Simulation summary

According to GGA-PBEsol, HfV2Al2In2 (Imm2) has a conventional cell volume (Z = 2) of 238.8 Å³. According to GGA-PBE, In2IrLi (Fm-3m) has a unit cell volume (16 atoms) of 280.2 Å³. According to PET-OMat-S (machine-learned potential), La4MgOS6 (P63mc) has a unit cell volume (Z = 2) of 539.5 Å³. According to r²SCAN, W2BiSmO9 (Pnma) has a unit cell volume (52 atoms) of 737.4 Å³. According to PET-MAD-S 1.6 (machine-learned potential), beta-tin Ge has a volume of the unit cell of 74.84 Å³, a number of atoms in the cell of 4 and a volume per atom of 18.71 Å³. According to HSE, K2S2O7 (C2) has a volume of the conventional unit cell of 420.0 Å³, a number of formula units Z of 2 and a volume per atom of 19.09 Å³. According to r²SCAN+rVV10, NaCu2Sn (R-3m) has a cell volume (hexagonal axes, Z = 6) of 524.6 Å³. At the MACE-MPA-0 (machine-learned potential) level, PbCaLi2O4 (I-42m) shows a conventional cell volume (Z = 2) of 208.6 Å³ and a volume per atom of 13.04 Å³. At the HSE level, Li2ZnSiTe4 (I-42m) shows a unit cell volume of 462.4 Å³ and a number of formula units Z of 2. At the GGA-PBEsol level, Fe2SiGe (P4/mmm) shows a unit cell volume of 43.80 Å³ and a number of formula units Z of 1. According to r²SCAN+D3(BJ), BiSb3Te4Br4 (Cm) has a unit cell volume (Z = 2) of 830.3 Å³. At the GGA-PBEsol level, Cs2SiGeH6 (Pm) shows a unit cell volume of 201.0 Å³, a number of formula units Z of 1 and a volume per atom of 20.10 Å³. According to rMS-RPBEl, ZnBa3O (Pm-3m) has a unit cell volume of 167.4 Å³, a number of formula units Z of 1 and a volume per atom of 33.47 Å³. According to r²SCAN, BaHfWO6 (P212121) has a volume of the conventional unit cell (Z = 4) of 515.2 Å³ and a volume per atom of 14.31 Å³. According to r²SCAN+rVV10, Sc4CS3 (I4/mmm) has a volume of the unit cell of 263.4 Å³, a number of atoms in the cell of 16 and a volume per atom of 16.47 Å³. According to rVV10, SnTaTiSe6 (P3m1) has a unit cell volume of 217.8 Å³ and a number of formula units Z of 1. According to r²SCAN+rVV10, cubic double perovskite BiNaRb2F6 has a conventional cell volume (40 atoms) of 707.6 Å³ and a volume per atom of 17.69 Å³. At the r²SCAN level, Co3Mg2P (R-3m) shows a volume of the conventional unit cell (hexagonal axes) of 226.1 Å³ and a number of formula units Z of 3. At the GGA-PBEsol level, PrCu2Ge2 (I4/mmm) shows a unit cell volume (Z = 2) of 169.4 Å³. At the PBEsol0+SOC level, SrAsH (P2_1/m) shows a volume of the conventional unit cell of 129.4 Å³ and a number of atoms in the cell of 6. According to BEEF-vdW, In4Ni4Co4ZrHf3 (P-43m) (remark: doubtful) has a unit cell volume of 250.3 Å³ and a number of atoms in the cell of 16. At the r²SCAN level, CdAg4Ti3Li2 (P4/mmm) shows a unit cell volume of 167.7 Å³ and a number of atoms in the cell of 10. According to GGA-PBEsol, Hg3S2Se (P6_3mc) has a cell volume V of 320.1 Å³ and a number of formula units Z of 2. According to GGA-PBEsol, Bi2Mg2Ba (P-3m1) has a unit cell volume (Z = 1) of 166.5 Å³.